First-principles data

Within HSE06 hybrid DFT, ordered Sn$_{0.75}$Ge$_{0.25}$ (Fm$\bar{3}$m) (remark: doubtful: the k-mesh, or the interpolation on it, may be too coarse) is found to have a density of states within about 0.2 eV of the Fermi energy of 0.545 states/eV per atom and an average band velocity magnitude at E$_F$ of 13.15 10⁵ m/s.
Within r2SCAN meta-GGA, lead tetraborate (Pmn2$_1$) is found to have a V$_{zz}$(Pb) of -7.84 ×10²¹ V/m² and an EFG asymmetry (Pb) of 0.76.
BaIrZr (P4/nmm) was studied in r2SCAN meta-GGA, where its density of states within about 0.4 eV of the Fermi energy equals 0.901 states/eV per atom.
YSc3Al8 (P3m1) was studied in r2SCAN meta-GGA, where its small-sphere absorption in water over the 400–700 nm range equals 12 μm²/μm³ and its small-sphere absorption in water over the 700–1350 nm range equals 4.9 μm²/μm³.
La$_5$Rh$_2$ (C2/c) was studied in r2SCAN meta-GGA, where its net magnetization equals 0.09 Bohr magnetons per atom.
ordered Sc$_{0.75}$Ga$_{0.25}$N (I4/mmm) (pressurized to 7.5 GPa) was studied in r2SCAN meta-GGA, where its a-axis lattice constant equals 4.420 Å, its c-axis length equals 8.753 Å, its density equals 5.061 g cm⁻³, its mean nearest-neighbour (NN) spacing equals 2.179 Å, its shortest N–neighbor distance in the first coordination shell equals 2.156 Å and its longest N bond length in the first coordination shell equals 2.220 Å.
a (110)-oriented Ba$_{12}$Ga$_3$O$_4$ surface (Im$\bar{3}$) (terminated by 2 Ba over Ba$_2$Ga$_2$O$_2$) was studied in r2SCAN+rVV10, where its work function equals 2.12 eV.
Within r2SCAN+rVV10, Cl$_5$NaSn$_2$ (Pnnm) is found to have a root-mean-square displacement of Na along one axis at 298 K of 0.176 Å, a root-mean-square displacement of Sn along one axis at 298 K of 0.150 Å and a root-mean-square displacement of Cl along one axis at 298 K of 0.161 Å.
ordered Ba$_{0.5}$Sr$_{0.5}$AuGaSn$_2$ (Amm2) was studied in HSE06 hybrid DFT, where its lowest optical phonon frequency at Γ (imaginary shown as negative) equals 47.18 cm^-1.
double perovskite calcium orthotellurate was studied in r2SCAN meta-GGA, where its Ca rms displacement from equilibrium along a, ⟨u_a²⟩^(1/2), at 298 K equals 0.082 Å, its b-axis RMS displacement of Ca at 298 K equals 0.076 Å, its rms displacement of Ca along c at 298 K equals 0.087 Å, its Te rms displacement from equilibrium along a, ⟨u_a²⟩^(1/2), at 298 K equals 0.055 Å, its b-axis RMS displacement of Te at 298 K equals 0.053 Å and its rms displacement of Te along c at 298 K equals 0.056 Å.
Within r2SCAN meta-GGA, ordered Mg$_{0.5}$Zn$_{1.5}$Hf (P4/mmm) is found to have a Re ε$_r$ at 633 nm wavelength of -0.91 and an imaginary permittivity ε″ at 633 nm of 17.
Within r2SCAN+rVV10, Rb2BaMgCl6 (P21/c) is found to have an E above hull of 60 meV atom⁻¹, a cohesive energy per atom of 3.82 eV/atom and a density of 2.98 g cm⁻³.
Au$_4$CaSc$_3$ (R$\bar{3}$m) was studied in r2SCAN meta-GGA, where its elastic stiffness C11 equals 153 GPa, its elastic stiffness C12 equals 76.8 GPa, its elastic stiffness C13 equals 64.8 GPa, its elastic stiffness C33 equals 99.0 GPa, its elastic stiffness C44 equals 34.8 GPa and its elastic stiffness C14 equals -8.0 GPa.
As$_4$PS$_3$Sc$_8$ (R$\bar{3}$m) was studied in r2SCAN meta-GGA, where its temperature coefficient of resistivity at 300 K equals 0.39 % per K, its volume resistivity at 77 K equals 1.6 μΩ cm, its ρ$_{wire}$ (8 nm, 300 K, best of three axes) equals 40 μΩ cm, its current-weighted electron mean free path at 300 K equals 10 nm, its Drude scattering time τ at 300 K equals 14 fs and its κ$_{el}$ at 300 K from the Wiedemann–Franz relation equals 43 W/(m K).
stannite-type copper manganese tin sulfide was studied in r2SCAN meta-GGA, where its E$_{form}$ equals -0.60 eV/atom.
Co$_2$PtSb$_6$ (P$\bar{3}$1m) was studied in r2SCAN meta-GGA, where its total DOS at the Fermi energy calculated with SOC equals 0.48 per eV per atom.